At the DFT-r2SCAN level, TiHg in Pmma (remark: another spin order may be lower) shows a magnetic moment of 1.36 μB/formula unit.
At the DFT-PBE level, KMgAlF6 in F-43m shows a magnetic moment of 0.00 μB/formula unit.
At the DFT-HSE06 level, AgLuTe2 in P3m1 shows a magnetic moment of 0.00 μB/formula unit.
At the DFT-r2SCAN level, Ta5VSn2 in P-4m2 shows a magnetic moment of 0.00 μB/formula unit.
According to r2SCAN+rVV10, TlSr2Cl5 in P21/c has a magnetic moment of 0.00 μB/formula unit.
At the rev-vdW-DF2 level, Si3As2Se8 in Pccm shows a magnetic moment of 0.00 μB/formula unit.
At the DFT-r2SCAN level, Zr5AlSn3 in P63/mcm shows a magnetic moment of 0.00 μB/formula unit.
According to r2SCAN+rVV10, BaSiF6 in R-3 has a magnetic moment of 0.00 μB/formula unit.
According to rev-vdW-DF2, ScRh3 in Pm-3m has a magnetic moment of 0.00 μB/formula unit.
According to r2SCAN+U+rVV10, O1-CoO2 (remark: the magnetic order is undecided) has a magnetic moment of 0.00 μB/formula unit.
According to DFT-PBE, Ag3SrNb3O10 in Fmm2 has a magnetic moment of 0.00 μB/formula unit.
According to DFT (LDA), VReFe4 in F-43m (remark: another spin order may be lower) has a magnetic moment of 2.97 μB/formula unit.
At the DFT-r2SCAN level, MnSnF4 in I41md shows a magnetic moment of 0.00 μB/formula unit.
At the HSEsol level, KZnInAs2 in I-4m2 shows a magnetic moment of 0.00 μB/formula unit.
At the DFT-HSE06 level, CoCrO3 in R-3 (remark: other calculations of this phase find no net moment) shows a magnetic moment of 3.0 μB/formula unit.
According to DFT-r2SCAN, Rb3CaNp2O9 in P-3m1 has a magnetic moment of 0.00 μB/formula unit.
At the DFT-PBE level, YFe3Ni2 in P6/mmm shows a magnetic moment of 7.8 μB/formula unit.
According to r2SCAN+U, KNiAsF6 in P3 has a magnetic moment of 2.00 μB/formula unit.
At the DFT-HSE06 level, FePbF6 in R-3 shows a magnetic moment of 4.0 μB/formula unit.
According to DFT-r2SCAN, K2TiS3 in Cmcm has a magnetic moment of 0.00 μB/formula unit.
At the DFT-r2SCAN level, Ti4Cu9Zn3 in Pm-3m shows a magnetic moment of 0.00 μB/formula unit.
At the DFT-r2SCAN level, Fe10Pt17Al3 in C2 shows a magnetic moment of 36.05 μB/formula unit.
According to DFT-PBEsol, CoIrAl6 in Cm (remark: another spin order may be lower) has a magnetic moment of 1.19 μB/formula unit.
At the DFT-r2SCAN level, SrCa3O4 in Pm-3m shows a magnetic moment of 0.00 μB/formula unit.
At the r2SCAN+U level, Li2Mn2O5 in C2/m (remark: the magnetic order is undecided) shows a magnetic moment of 6.00 μB/formula unit.
At the DFT-r2SCAN level, Na5Co2S4Br in I4mm shows a magnetic moment of 0.00 μB/formula unit.
At the DFT-r2SCAN level, Nd5Ge3C in P63/mcm (remark: 4f moments left out) shows a magnetic moment of 0.00 μB/formula unit.
At the DFT-r2SCAN level, Sr2NCl in R-3m shows a magnetic moment of 0.00 μB/formula unit.
At the DFT-PBEsol level, Ba3Ga3VSi2O14 in P321 shows a magnetic moment of 0.00 μB/formula unit.
According to DFT-r2SCAN, Mg2GaSbO6 in R3 has a magnetic moment of 0.00 μB/formula unit.
According to DFT-PBEsol, ZrCo2Sb2 in I4/mmm (remark: another spin order may be lower) has a magnetic moment of 1.06 μB/formula unit.
According to DFT-r2SCAN, Ag2TcO2F4 in C2/m has a magnetic moment of 1.00 μB/formula unit.